Calculated properties

Hf4 Rh3 Ru1(100) surface [I4/mmm], d_slab = 9.0 Å by DFT-r2SCAN -> electronic density of states near the Fermi level (within about 0.2 eV) 0.523 states/eV per atom
Cr2 K1 Mn1 O8 [P-1] by r²SCAN+U -> largest local spin moment inside an integration sphere 3.25 μB
Cu4SiP8 [I41/a], holes by r²SCAN+SOC (remark: The undoped crystal's own electrons and holes change the coefficient by 10 μV/K or more up to 10¹⁸ per cm³ at 900 K, and the second set's often at heavier doping and lower temperature too. Those values hang on the gap, and on giving electrons and holes the same relaxation time. r2SCAN usually makes a gap too narrow. HSE06 gives these bands a gap of 1.91 eV) -> thermoelectric power at 900 K and a carrier density of 1e+18 cm⁻³ 742 uV/K, thermoelectric power at 900 K and a carrier density of 1e+19 cm⁻³ 555 uV/K, thermoelectric power at 900 K and a carrier density of 1e+20 cm⁻³ 357 uV/K, thermoelectric power at 900 K and a carrier density of 1e+21 cm⁻³ 163 uV/K
CsCl-type CoGa(100) surface, terminated by a half layer of Ga, with Co beneath by DFT-r2SCAN -> E_vac − E_F 4.4 eV